r²SCAN gives ThMgSi2 (space group I41/amd) an energy above hull of 0.0 meV/atom, a cohesive energy of 4.77 eV/atom, a states at Fermi level of 0.60 per eV per atom, an unenhanced Sommerfeld coefficient of 5.68 mJ/(mol K²), a density of 6.28 g/cm³ and a formation energy with spin-orbit coupling of -0.524 eV/atom. r²SCAN gives Ni3Pt4B2 (space group C2/m) an energy above hull of 110 meV/atom, a cohesive energy of 5.58 eV/atom, a states at Fermi level of 0.51 per eV per atom, an unenhanced Sommerfeld coefficient of 10.80 mJ/(mol K²), a density of 15.22 g/cm³ and a formation energy with spin-orbit coupling of -0.120 eV/atom. r²SCAN gives Sc2ZrIr9 (space group P4/mmm) an energy above hull of 10 meV/atom, a cohesive energy of 7.19 eV/atom, a states at Fermi level of 1.04 per eV per atom, an unenhanced Sommerfeld coefficient of 29.4 mJ/(mol K²), a density of 17.41 g/cm³ and a formation energy with spin-orbit coupling of -0.694 eV/atom. r²SCAN gives Ca13Ir2 (space group P-1) an energy above hull of 17 meV/atom, a cohesive energy of 2.93 eV/atom, a states at Fermi level of 0.77 per eV per atom, an unenhanced Sommerfeld coefficient of 27.3 mJ/(mol K²), a density of 2.61 g/cm³ and a formation energy with spin-orbit coupling of -0.156 eV/atom.